Formula & Space group & Case & Functional & Remark & Result \\
\hline
Hf2CoNi & Fm-3m & - & r²SCAN & - & reflectance at 450 nm 41 %; reflectance at 550 nm 47 %; reflectance at 633 nm 48 %; reflectance at 650 nm 49 % \\
CrSb2S6 & C2/m & at 300 kelvin & r²SCAN+rVV10 & metallic, and in good metals electrons carry most of the heat; the lattice part leaves out scattering by electrons, so may be too high & phonon thermal conductivity along the a axis 5.0 W/m-K; lattice thermal conductivity κ_l in the b direction 11 W/m-K; κ_L,c 4.0 W/m-K \\
Mg2RhIrO6 & R3 & at 600 kelvin & r²SCAN & - & phonon thermal conductivity along the a axis 4.8 W/m-K; lattice thermal conductivity κ_l in the b direction 4.8 W/m-K; κ_L,c 5.7 W/m-K \\
Sc2HfAu3 & Cmmm & - & r²SCAN & - & atomic volume 19 Å³/atom \\
Ti3Zr3VBi2 & P-62m & - & HSE12 & - & atomic volume 21 Å³/atom \\
TlBa2LaCu2O7 & Pmm2 & - & r²SCAN shifted to the HSE06 gap & - & calculated absorption edge offset above E_g 0.11 eV; E_onset (direct absorption, α = 10/μm) 3.03 eV; direct absorption coefficient at 589 nm 0.00 per μm; limiting efficiency of a 0.5-micrometre-thick solar cell based on the direct absorption spectrum 8.8 % \\
BaRh4P2 & P42/mnm & - & r²SCAN & - & Ba 5d partial density of states at the Fermi level per eV per Ba atom 0.23; Rh 4d partial density of states at the Fermi level per eV per Rh atom 0.69; P 3p partial density of states at the Fermi level per eV per P atom 0.30 \\
In4Al3NP6 & R3m & - & GGA-PBEsol & - & lowest q = 0 optical phonon frequency ν_opt (minus sign if imaginary) -46.85 1/cm \\